First-principles data

HfTiNbN3 (space group P3m1) by DFT (LDA) => cell volume V (Z = 1) 61.30 Å³, volume per atom 10.22 Å³
Pt6MgAl (space group Fm-3m) by EAM (force field) => volume of the conventional unit cell 489.1 Å³, number of atoms in the cell 32, volume per atom 15.28 Å³
La2ScMg (space group P4mm) by DFT (r2SCAN) => unit-cell volume (4 atoms) 123.8 Å³
Ti6W3Co2Ni (space group Cmmm) by vdW-DF2 (remark: doubtful: the cells may be in different spin or electronic states, so their differences needn't come from the stated change) => cell volume V (Z = 2) 373.0 Å³, volume per atom 15.54 Å³
15R-zinc monosulfide by DFT (r2SCAN) => unit cell volume (hexagonal axes, Z = 15) 587.1 Å³, volume per atom 19.57 Å³
Ta2Mn2IrRh3 (space group Fmmm) by hybrid DFT (HSE06) (remark: doubtful: it relaxed to a cell whose proportions differ from the given one's by over 8%) => unit cell volume 477.1 Å³, number of atoms in the cell 32, volume per atom 14.91 Å³
Sn2OICl (space group Cmme) by r²SCAN+rVV10 => unit cell volume 499.8 Å³, number of formula units Z 4, volume per atom 24.99 Å³
TlAsS2 (space group P21) by r²SCAN+rVV10 => volume of the conventional unit cell 210.8 Å³, number of formula units Z 2
CaZn3O4 (space group Cm) by DFT (r2SCAN) => unit-cell volume (16 atoms) 208.8 Å³, volume per atom 13.05 Å³
Cu2HgSnS2Te2 (space group C2) by PET-OMAD-S (machine-learned potential) => unit cell volume 397.5 Å³, number of formula units Z 2, volume per atom 24.84 Å³
Ba2CdP2 (space group Cmc21) by PET-MAD-S 1.6 (machine-learned potential) => unit-cell volume 613.2 Å³, number of atoms in the cell 20
Fe2CoZn (space group P4mm) by DFT (PBEsol) => volume of the conventional unit cell (4 atoms) 45.54 Å³, volume per atom 11.39 Å³
ordered Cd0.75Zn0.25Te (space group I-42m) by DFT (r2SCAN) => cell volume V 530.6 Å³, number of atoms in the cell 16
Zn2FeRu(P2O7)2 (space group P-1) by r²SCAN+rVV10 => volume of the conventional unit cell (44 atoms) 483.1 Å³
Cu2OSe (space group R-3m) by DFT (PBEsol) => unit cell volume (hexagonal axes, 12 atoms) 147.3 Å³
CdZn4Se5 (space group I-4m2) by HSE06+D3 => unit cell volume 464.8 Å³, number of formula units Z 2